Calculated properties

FeTiO3 (space group C2) | r2SCAN+U | unit cell volume (Z = 4): 211.4 Å³ | volume per atom: 10.57 Å³
MnSbO4 (space group I41md) | r2SCAN | cell volume: 264.0 Å³ | number of atoms in the cell: 24
Ge4As3P (space group I4mm) | PBEsol | unit cell volume: 308.5 Å³ | number of formula units Z: 2 | volume per atom: 19.28 Å³
NdPd3H4 (space group P21212) | r2SCAN+rVV10 | unit-cell volume: 345.9 Å³ | number of atoms in the cell: 32
MgF2 (space group Pbcn) | r2SCAN | cell volume V: 128.4 Å³ | number of formula units Z: 4
Zr4C3N (space group R-3m) | PBE | unit cell volume (hexagonal axes, 24 atoms): 309.5 Å³ | volume per atom: 12.90 Å³
Na3HS (space group R-3c) | r2SCAN | volume of the unit cell (hexagonal axes, Z = 6): 519.9 Å³ | volume per atom: 17.33 Å³
Mo6C5 (space group C2/m) | SevenNet-l3i5 (machine-learned potential) | volume of the unit cell: 248.2 Å³ | number of atoms in the cell: 22
GeSnSTe (space group P2/m) | PET-OMAD-S (machine-learned potential) | conventional cell volume: 198.2 Å³ | number of formula units Z: 2
Cs2KInCl6 (space group Fm-3m) | PBEsol | cell volume: 1291 Å³ | number of formula units Z: 4
Sb4C3 (space group R-3m) | PET-OMAD-S (machine-learned potential) | unit cell volume (hexagonal axes): 387.8 Å³ | number of atoms in the cell: 21
TaMoWAl (space group I4/mmm) | HSE06 | unit cell volume (16 atoms): 258.2 Å³
LaCoZn3 (space group P21/m) | r2SCAN | unit cell volume (10 atoms): 185.9 Å³
ScGeNO2 (space group Imma) | HSE06 | unit cell volume (20 atoms): 198.7 Å³ | volume per atom: 9.936 Å³
Ti5In2Sb (space group I4/mcm) | r2SCAN | unit-cell volume (32 atoms): 614.4 Å³
SnTiO2S2 (space group Cmmm) | PBE | volume of the unit cell: 193.9 Å³ | number of formula units Z: 2